First-principles data

crystal & space group & system & theory & remark & result \\
\hline
O7 Rh1 Sb1 Y2 & No. 74 & hole carriers & HSE06+SOC & - & highest power factor over relaxation time (300 K) 5.2 ×10¹⁰ W/(m K² s); highest power factor over relaxation time (600 K) 12 ×10¹⁰ W/(m K² s); highest power factor over relaxation time (900 K) 16 ×10¹⁰ W/(m K² s) \\
ordered Ga0.75Al0.25P & No. 121 & hole carriers & HSE06+SOC & - & highest power factor over relaxation time (300 K) 16 ×10¹⁰ W/(m K² s); highest power factor over relaxation time (600 K) 46 ×10¹⁰ W/(m K² s); highest power factor over relaxation time (900 K) 81 ×10¹⁰ W/(m K² s) \\
S1 Sb2 Se2 & No. 160 & electron carriers & r²SCAN+SOC & The undoped crystal's own electrons and holes change the coefficient by 10 μV/K or more up to 10¹⁸ per cm³ at 600 K and up to 10¹⁹ at 900 K, and the second set's often at heavier doping and lower temperature too. Those values hang on the gap, and on giving electrons and holes the same relaxation time. r2SCAN usually makes a gap too narrow. HSE06 gives these bands a gap of 0.55 eV & highest power factor over relaxation time (with a coefficient of at least 100 microvolt per K, 300 K) 2.9 ×10¹⁰ W/(m K² s); highest power factor over relaxation time (with a coefficient of at least 100 microvolt per K, 600 K) 9.2 ×10¹⁰ W/(m K² s) \\
tungsten sulfoselenide & No. 187 & electron carriers & r²SCAN+SOC & The undoped crystal's own electrons and holes change the coefficient by 10 μV/K or more up to 10¹⁹ per cm³ at 900 K, and the second set's often at heavier doping and lower temperature too. Those values hang on the gap, and on giving electrons and holes the same relaxation time. r2SCAN usually makes a gap too narrow. HSE06 gives these bands a gap of 0.98 eV & highest power factor over relaxation time (with a coefficient of at least 100 microvolt per K, 600 K) 18 ×10¹⁰ W/(m K² s) \\
lithium hexathiohypodiphosphate & No. 164 & hole carriers & HSE06+SOC & - & highest power factor over relaxation time (300 K) 7.9 ×10¹⁰ W/(m K² s); highest power factor over relaxation time (600 K) 18 ×10¹⁰ W/(m K² s); highest power factor over relaxation time (900 K) 23 ×10¹⁰ W/(m K² s) \\
Hf1 Mg2 N4 Zr1 & No. 10 & electron carriers & HSE06+SOC & - & highest power factor over relaxation time (300 K) 10 ×10¹⁰ W/(m K² s); highest power factor over relaxation time (600 K) 29 ×10¹⁰ W/(m K² s); highest power factor over relaxation time (900 K) 52 ×10¹⁰ W/(m K² s) \\
ordered InAs0.25P0.75 & No. 38 & electron carriers & HSE06+SOC & - & highest power factor over relaxation time (300 K) 1.0 ×10¹⁰ W/(m K² s); highest power factor over relaxation time (600 K) 2.8 ×10¹⁰ W/(m K² s); highest power factor over relaxation time (900 K) 5.1 ×10¹⁰ W/(m K² s) \\
skutterudite iridium triantimonide & - & hole carriers & r²SCAN+SOC & The undoped crystal's own electrons and holes change the coefficient by 10 μV/K or more up to 10¹⁸ per cm³ at 600 K and up to 10¹⁸ at 900 K, and the second set's often at heavier doping and lower temperature too. Those values hang on the gap, and on giving electrons and holes the same relaxation time. HSE06 gives these bands a gap of 0.70 eV & highest power factor over relaxation time (300 K) 0.93 ×10¹⁰ W/(m K² s); highest power factor over relaxation time (600 K) 2.7 ×10¹⁰ W/(m K² s); highest power factor over relaxation time (900 K) 7.2 ×10¹⁰ W/(m K² s) \\
Ga1 Rh1 Ru1 Ti1 & No. 216 & electron carriers & r²SCAN+SOC & The undoped crystal's own electrons and holes change the coefficient by 10 μV/K or more up to 10²¹ per cm³ at 300 K, up to 10²¹ at 600 K and up to 10²¹ at 900 K, and the second set's often at heavier doping and lower temperature too. Those values hang on the overlap, and on giving electrons and holes the same relaxation time. HSE06 gives these bands a gap of 0.09 eV & highest power factor over relaxation time (300 K) 17 ×10¹⁰ W/(m K² s); highest power factor over relaxation time (600 K) 38 ×10¹⁰ W/(m K² s); highest power factor over relaxation time (900 K) 42 ×10¹⁰ W/(m K² s) \\
calcium triphosphide & No. 2 & electron carriers & r²SCAN+SOC & The undoped crystal's own electrons and holes change the coefficient by 10 μV/K or more up to 10¹⁹ per cm³ at 300 K, up to 10¹⁹ at 600 K and up to 10²⁰ at 900 K, and the second set's often at heavier doping and lower temperature too. Those values hang on the gap, and on giving electrons and holes the same relaxation time. r2SCAN usually makes a gap too narrow. HSE06 gives these bands a gap of 0.33 eV & highest power factor over relaxation time (with a coefficient of at least 100 microvolt per K, 900 K) 11 ×10¹⁰ W/(m K² s) \\
ordered MgTe0.75Se0.25 & No. 160 & hole carriers & r²SCAN+SOC & - & highest power factor over relaxation time (300 K) 4.2 ×10¹⁰ W/(m K² s); highest power factor over relaxation time (600 K) 14 ×10¹⁰ W/(m K² s); highest power factor over relaxation time (900 K) 27 ×10¹⁰ W/(m K² s) \\
C1 Cs3 O8 V1 & No. 8 & electron carriers & HSE06+SOC & The electrons are so heavy that they may hop rather than move in bands, which the calculation assumes & highest power factor over relaxation time (300 K) 4.1 ×10¹⁰ W/(m K² s); highest power factor over relaxation time (600 K) 3.7 ×10¹⁰ W/(m K² s); highest power factor over relaxation time (900 K) 2.8 ×10¹⁰ W/(m K² s) \\
Ag1 S4 Sc1 Sn1 & No. 74 & electron carriers & HSE06+SOC & - & highest power factor over relaxation time (300 K) 2.3 ×10¹⁰ W/(m K² s); highest power factor over relaxation time (600 K) 9.3 ×10¹⁰ W/(m K² s); highest power factor over relaxation time (900 K) 20 ×10¹⁰ W/(m K² s) \\
Cr1 Ga4 & No. 229 & hole carriers & HSE06+SOC & - & highest power factor over relaxation time (300 K) 8.1 ×10¹⁰ W/(m K² s); highest power factor over relaxation time (600 K) 29 ×10¹⁰ W/(m K² s); highest power factor over relaxation time (900 K) 54 ×10¹⁰ W/(m K² s) \\
Cu2ZnSnS4 & I-4 & electrons & r²SCAN+SOC & The undoped crystal's own electrons and holes change the coefficient by 10 μV/K or more up to 10¹⁸ per cm³ at 600 K and up to 10¹⁹ at 900 K, and the second set's often at heavier doping and lower temperature too. Those values hang on the gap, and on giving electrons and holes the same relaxation time. r2SCAN usually makes a gap too narrow. HSE06 gives these bands a gap of 1.32 eV & highest power factor over relaxation time (300 K) 4.1 ×10¹⁰ W/(m K² s); highest power factor over relaxation time (600 K) 13 ×10¹⁰ W/(m K² s); highest power factor over relaxation time (900 K) 23 ×10¹⁰ W/(m K² s) \\
PZT 50/50 & No. 99 & electron carriers & r²SCAN+SOC & - & highest power factor over relaxation time (300 K) 12 ×10¹⁰ W/(m K² s); highest power factor over relaxation time (600 K) 29 ×10¹⁰ W/(m K² s); highest power factor over relaxation time (900 K) 43 ×10¹⁰ W/(m K² s) \\
Hf1 O5 Y2 & No. 63 & electron carriers & r²SCAN+SOC & - & highest power factor over relaxation time (300 K) 3.0 ×10¹⁰ W/(m K² s); highest power factor over relaxation time (600 K) 8.3 ×10¹⁰ W/(m K² s); highest power factor over relaxation time (900 K) 15 ×10¹⁰ W/(m K² s) \\
orthorhombic Ca3AsN & - & electron carriers & HSE06+SOC & - & highest power factor over relaxation time (300 K) 5.8 ×10¹⁰ W/(m K² s); highest power factor over relaxation time (600 K) 16 ×10¹⁰ W/(m K² s); highest power factor over relaxation time (900 K) 27 ×10¹⁰ W/(m K² s) \\
kalicinite (potassium hydrogen carbonate) & - & electron carriers & HSE06+SOC & - & highest power factor over relaxation time (300 K) 4.3 ×10¹⁰ W/(m K² s); highest power factor over relaxation time (600 K) 9.9 ×10¹⁰ W/(m K² s); highest power factor over relaxation time (900 K) 15 ×10¹⁰ W/(m K² s) \\
Mg2Rh5GeB2 & P4/mbm & holes & r²SCAN+SOC & The undoped crystal's own electrons and holes change the coefficient by 10 μV/K or more up to 10²⁰ per cm³ at 300 K, up to 10²⁰ at 600 K and up to 10²¹ at 900 K, and the second set's often at heavier doping and lower temperature too. Those values hang on the overlap, and on giving electrons and holes the same relaxation time. r2SCAN can close a real gap & highest power factor over relaxation time (300 K) 7.3 ×10¹⁰ W/(m K² s); highest power factor over relaxation time (600 K) 13 ×10¹⁰ W/(m K² s); highest power factor over relaxation time (900 K) 18 ×10¹⁰ W/(m K² s) \\
CaCl2-type CaBr2 & Pnnm & holes & HSE06+SOC & - & highest power factor over relaxation time (with a coefficient of at least 100 microvolt per K, 300 K) 3.4 ×10¹⁰ W/(m K² s) \\
Be2 Mg1 Se3 & No. 9 & electron carriers & HSE06+SOC & - & highest power factor over relaxation time (with a coefficient of at least 100 microvolt per K, 300 K) 2.7 ×10¹⁰ W/(m K² s); highest power factor over relaxation time (with a coefficient of at least 100 microvolt per K, 600 K) 19 ×10¹⁰ W/(m K² s) \\
maldonite (Au2Bi) & - & hole carriers & r²SCAN+SOC & The undoped crystal's own electrons and holes change the coefficient by 10 μV/K or more up to 10²¹ per cm³ at 300 K, up to 10²¹ at 600 K and up to 10²¹ at 900 K, and the second set's often at heavier doping and lower temperature too. Those values, of which some even have their sign reversed, hang on the overlap, and on giving electrons and holes the same relaxation time. r2SCAN can close a real gap & highest power factor over relaxation time (300 K) 0.018 ×10¹⁰ W/(m K² s); highest power factor over relaxation time (600 K) 0.0040 ×10¹⁰ W/(m K² s) \\
lithium hexatitanate & No. 12 & hole carriers & r²SCAN+SOC & The holes are so heavy that they may hop rather than move in bands, which the calculation assumes & highest power factor over relaxation time (300 K) 8.5 ×10¹⁰ W/(m K² s); highest power factor over relaxation time (600 K) 10 ×10¹⁰ W/(m K² s) \\